First-principles data

According to HSE, Ba₅SrS₂Se₄ [C2/m, monoclinic] has a volume of the conventional unit cell of 823.9 Å³, a number of formula units Z of 2 and a volume per atom of 34.33 Å³.

At the GGA-PBEsol level, BaSr3Cl4F4 [I4mm] shows a volume of the conventional unit cell (24 atoms) of 531.9 Å³.

According to PET-OMat-S (machine-learned potential), TiTaRe₃ [Fmm2, orthorhombic] has a volume of the conventional unit cell (Z = 4) of 314.6 Å³.

At the GGA-PBEsol level, Cu₂SnGeP₄ [I4̄, tetragonal] shows a volume of the conventional unit cell of 312.2 Å³, a number of formula units Z of 2 and a volume per atom of 19.51 Å³.

According to r²SCAN, Ga5NAs4 [Imm2] has a volume of the conventional unit cell (20 atoms) of 400.9 Å³.

According to r²SCAN, SrCoZn6 [P4/mmm] has a volume of the conventional unit cell (8 atoms) of 145.2 Å³.

According to DFT-LDA, K₂ZnCl₄ [C2/m, monoclinic] (remark: doubtful: it relaxed to a cell whose proportions differ from the given one's by over 8%) has a volume of the conventional unit cell (14 atoms) of 318.3 Å³.

According to HSE, Ca₃InN₃ [Cmcm, orthorhombic] has a volume of the conventional unit cell of 479.5 Å³ and a number of formula units Z of 4.

At the TM level, FeCo₄Pt [F4̄3m, cubic] shows a volume of the conventional unit cell (24 atoms) of 281.7 Å³ and a volume per atom of 11.74 Å³.

According to PET-MAD-S 1.6 (machine-learned potential), Rh2NiAl3 [P4/mmm] has a volume of the conventional unit cell (6 atoms) of 76.82 Å³.

At the GGA-PBEsol level, MgHgZn₂S₄ [P4̄m2, tetragonal] shows a volume of the conventional unit cell of 171.7 Å³, a number of atoms in the cell of 8 and a volume per atom of 21.46 Å³.

According to r²SCAN+rVV10, CdBe₄Te₅ [I4̄m2, tetragonal] has a volume of the conventional unit cell (20 atoms) of 491.4 Å³.

At the r²SCAN+D3(BJ) level, W₃NbS₂Se₄Te₂ [P3m1, trigonal] shows a volume of the conventional unit cell (Z = 1) of 255.5 Å³.

According to GGA-PBE, cubic CsPbCl₃ [Pm3̄m, cubic] has a volume of the conventional unit cell (Z = 1) of 189.2 Å³.

At the r²SCAN+rVV10 level, K2Ag3BH4 [P3m1] shows a volume of the conventional unit cell of 183.2 Å³, a number of atoms in the cell of 10 and a volume per atom of 18.32 Å³.

According to r²SCAN+U, Zn₃NiO₄ [Cm, monoclinic] has a volume of the conventional unit cell of 188.6 Å³, a number of formula units Z of 2 and a volume per atom of 11.79 Å³.

At the GGA-PBE level, HoVRu₅Ge₂ [P4/mmm, tetragonal] shows a volume of the conventional unit cell (Z = 1) of 142.1 Å³.

According to GGA-PBE, FeO2 [Fd-3m] has a volume of the conventional unit cell (Z = 16) of 513.9 Å³.

At the GGA-PBE level, Cd₂ZnHgSSe₃ [Pm, monoclinic] shows a volume of the conventional unit cell of 218.2 Å³ and a number of formula units Z of 1.

According to r²SCAN+D4, YNbN2I2 [P21/m] has a volume of the conventional unit cell (12 atoms) of 304.7 Å³.

At the PET-OMAD-S (machine-learned potential) level, BiBPAs [R3m, rhombohedral] shows a volume of the conventional unit cell (hexagonal axes, 12 atoms) of 255.1 Å³ and a volume per atom of 21.25 Å³.

According to r²SCAN, SrCa₂SnO [P4/mmm, tetragonal] has a volume of the conventional unit cell of 120.2 Å³, a number of formula units Z of 1 and a volume per atom of 24.05 Å³.

According to GGA-PBEsol, InGa3As4 [P-43m] has a volume of the conventional unit cell of 192.1 Å³ and a number of formula units Z of 1.

According to DFT-LDA, Sn₄GeTe₅ [I4, tetragonal] has a volume of the conventional unit cell of 595.1 Å³ and a number of formula units Z of 2.

At the GGA-PBE level, CaTb₂Mg₂ [I4/mmm, tetragonal] shows a volume of the conventional unit cell (Z = 2) of 298.4 Å³.

At the r²SCAN level, Th2Al [I4/mcm] shows a volume of the conventional unit cell (12 atoms) of 338.6 Å³ and a volume per atom of 28.22 Å³.

According to r²SCAN+rVV10, dolomite-type MgCd(CO3)2 [R-3] has a volume of the conventional unit cell (hexagonal axes) of 305.1 Å³ and a number of formula units Z of 3.

At the r²SCAN level, ZrAs [R3m, rhombohedral] shows a volume of the conventional unit cell (hexagonal axes) of 245.8 Å³ and a number of formula units Z of 6.

According to RPBE, CuAu-ordered GaAlAs2 [P-4m2] has a volume of the conventional unit cell of 97.55 Å³ and a number of atoms in the cell of 4.

At the r²SCAN level, LaY [P3m1, trigonal] shows a volume of the conventional unit cell of 140.7 Å³ and a number of formula units Z of 2.

According to HISS, Pd₅Ag [C2/m, monoclinic] has a volume of the conventional unit cell (12 atoms) of 184.6 Å³.

According to r²SCAN+rVV10, CuBr [P6₃/mmc, hexagonal] has a volume of the conventional unit cell of 85.16 Å³, a number of atoms in the cell of 4 and a volume per atom of 21.29 Å³.